Calculated properties

HSE06 gives iron gallium oxide (FeGaO4) [P21/c, monoclinic] (fixed RuGaO4 cell) a calculated band-gap energy of 0.00 eV.
HSE06 predicts that potassium silver magnesium bromide (K2Ag2MgBr6) [C2/m, monoclinic] has a calculated band-gap energy of 3.34 eV.
HSE06 gives LiAgFeNbO5 [Pca21] a calculated band-gap energy of 2.89 eV.
rVV10 predicts that ZrCl3Br [Pmn21, orthorhombic] has a calculated band-gap energy of 3.62 eV.
HSE06 gives thallium lead uranium selenide (Tl2Pb2USe6) [C2/m, monoclinic] a calculated band-gap energy of 1.83 eV.
PBEsol gives yttrium tungsten fluoride (YWF6) [Fm-3m, cubic] ((001) plane strained biaxially by +0.5%) a calculated band-gap energy of 0.00 eV.
HSE06 gives AuPuBr4 [C2/c] a calculated band-gap energy of 3.10 eV.
r²SCAN+rVV10 predicts that VWSe2S2 [P-6m2, hexagonal] has a calculated band-gap energy of 0.10 eV.
HSE06 predicts that bismuth copper oxide (BiCuO2) [P63/mmc, hexagonal] has a calculated band-gap energy of 1.51 eV.
HSE06 gives the (100) surface of Sr2Pd4As3 [I-4m2] (8.5 Å film) a calculated band-gap energy of 0.00 eV.
B3PW91 gives ordered Hf0.5Zr0.5O2 [P4/nbm, tetragonal] a calculated band-gap energy of 5.85 eV.
vdW-DF-cx predicts that MoMnFeGa [F-43m] has a calculated band-gap energy of 0.00 eV.
HSE06 gives Cs2Mn6GeS5 [Fmm2, orthorhombic] a calculated band-gap energy of 1.77 eV.
mBEEF gives YScAl2N4 [P2/m] (+3.6% biaxial strain in the (001) plane) a calculated band-gap energy of 1.11 eV.
HSE06 gives C12H9AgN4O3 [P-1, triclinic] a calculated band-gap energy of 3.48 eV.
rev-vdW-DF2 predicts that In2SbTe3 [P-3m1, trigonal] has a calculated band-gap energy of 0.00 eV.